First-principles data

r2SCAN run on UPtGe (space group Pnma) finished: Pt–Ge nearest-neighbor distance = 2.56 Å, U–Pt nearest-neighbor distance = 2.98 Å
rMS-RPBEl run on Cs3Ag2Cl2Br3 (space group I4/mmm) finished: CBM effective mass = 0.45 m_0
r2SCAN+U+rVV10 run on Cl4 Cs1 Fe1 Li1 (space group P-1, triclinic) finished: effective hole mass along a direction 3° from the a axis = 38 m_0
PET-OMat-S (machine-learned potential) run on Pd3 Yb1 (space group Pm-3m, cubic) finished: compression modulus = 131 GPa
r2SCAN run on Sr2Ni3AgSb4 (space group P-4m2) finished: shear modulus = 30.9 GPa, Young's modulus of elasticity = 82.0 GPa, Poisson's ratio = 0.32, crystal density = 7.20 g/cc, K = 77.7 GPa, universal anisotropic index = 0.01
r2SCAN run on Mg5 Tl2 (space group Ibam, orthorhombic) (remark: metallic, and in good metals electrons carry most of the heat) finished: ratio of bulk modulus to shear modulus = 2.22, compressional wave velocity = 3.56 km/s, sound velocity vT (shear mode) = 1.89 km/s, average sound speed v_avg = 2.11 km/s, Debye characteristic temperature = 221 K, minimum phonon thermal conductivity = 0.51 W m-1 K-1 [expt.: Debye temperature = 125 K (orthorhombic, resistivity)]
r2SCAN+U run on Ca1 Ge2 O7 V1 (space group C2, monoclinic) finished: C44 = 52.3 GPa, C55 = 81.1 GPa, C66 = 60.9 GPa, C15 = 3.4 GPa, C25 = 32.2 GPa, C35 = 16.7 GPa
r2SCAN run on Ni3Pt (space group C2/m) finished: shear modulus = 98.8 GPa, Young's modulus of elasticity = 256 GPa, Poisson's ratio = 0.30, crystal density = 12.8 g/cc, K = 210 GPa, universal anisotropic index = 0.73
r2SCAN+rVV10 run on Mo2 Pt1 S6 (space group P-3m1, trigonal) finished: average volume per atom = 18.5 Å³/atom
r2SCAN+rVV10 with HSE06 band edges run on Pnma GeS(100) on P-3m1 Ge2Sb2Te5(0001) finished: valence band offset of GeS with respect to Ge₂Sb₂Te₅ = -0.39 eV, conduction band offset of GeS with respect to Ge₂Sb₂Te₅ = 0.97 eV
PET-OMat-S (machine-learned potential) run on CaBi (space group P63/mmc), +1.6% biaxial strain in the (0001) plane finished: min. optical phonon freq. at Γ (imag. as negative) = 51.72 cm^-1
NEVPT2 run on Ba4 Ga2 Hf1 O12 Te1 (space group C2/m, monoclinic) finished: position of the Cr³⁺ ⁴T_2 absorption band = 1.60 eV, position of the Cr³⁺ ⁴T_1(⁴F) absorption band = 2.53 eV
r2SCAN with HSE06 band edges run on cubic Y₂O₃, platinum in an interstitial position (remark: further charges may be stable) finished: (-2/-3) CTL above the VBM = 5.62 eV, (-2/-3) CTL below the CBM = 0.03 eV
r2SCAN run on KC₃O₅N₄H (space group P-1, triclinic) finished: C11 = 28.4 GPa, C12 = 16.6 GPa, C13 = 10.9 GPa, C22 = 39.5 GPa, C23 = 7.0 GPa, C33 = 26.1 GPa
PBEsol run on CaZn2 (space group P63/mmc) finished: crystal density = 4.98 g/cc, E_hull (compound itself excluded from the hull) = 8 meV atom⁻¹, total DOS at the Fermi energy = 0.47 per eV per atom
r2SCAN run on Be1 S5 Zn4 (space group I-4m2, tetragonal) finished: elastic compliance sum S11 + S12 at 0 K = 9.46 1/TPa, 0 K compliance matrix element S13 = -5.17 1/TPa, 0 K compliance matrix element S33 = 14.2 1/TPa
r2SCAN run on H2 Pa1 Sb1 (space group R-3m, rhombohedral) finished: average volume of protactinium atoms by Bader partitioning = 19.6 Å^3, average volume of antimony atoms by Bader partitioning = 28.2 Å^3, average volume of hydrogen atoms by Bader partitioning = 5.6 Å^3
r2SCAN run on Na3LiU2S6 (space group C2/m) finished: current spin polarisation P = 100 %
r2SCAN with HSE06 band edges run on Ca3(PO4)2 (space group R-3m), Mg on Ca's site, site 3a at 0 0 0, in the growth that favours it most finished: formation energy at the VBM for charge state 0 = 1.03 eV, formation energy at the VBM for charge state -3 = 21.09 eV, formation energy at the VBM for charge state -4 = 27.37 eV
r2SCAN run on Ca2 Hf1 S5 Zn1 (space group Cmc2₁, orthorhombic), at 300 K finished: median MFP of heat-carrying phonons = 10 nm, median phonon group velocity (heat-carrying modes) = 2.0 km/s, median lifetime of the phonons responsible for heat conduction = 5.4 ps
r2SCAN run on Ag1 Cu2 S4 Ta1 (space group P-42m, tetragonal) finished: average Ag Bader charge = 0.40 e, average Cu Bader charge = 0.49 e, average Ta Bader charge = 1.89 e, average S Bader charge = -0.82 e
r2SCAN+U run on Ba2 Np1 O6 Zn1 (space group Fm-3m, cubic) finished: average Ba Bader charge = 1.60 e, average Zn Bader charge = 1.39 e, average Np Bader charge = 2.72 e, average O Bader charge = -1.22 e
r2SCAN run on 2H-MoS₂ (space group P6₃/mmc, hexagonal), titanium at the molybdenum position paired with a sulfur monovacancy finished: lowest obtained energy ΔE_min at 3.98 Å defect spacing and charge -2, measured from the closest-pair configuration = 0.11 eV, lowest obtained energy ΔE_min at 4.61 Å defect spacing and charge -2, measured from the closest-pair configuration = 0.22 eV, lowest obtained energy ΔE_min at 5.08 Å defect spacing and charge -2, measured from the closest-pair configuration = 0.18 eV
HSEsol run on Br4 Se1 Tl2 (space group I4/mmm, tetragonal) finished: optical dielectric constant = 4.64, frequency of the softest optical mode at the Brillouin-zone center = 20 cm^-1, top of the phonon spectrum at Γ with the LO–TO correction applied = 211 cm^-1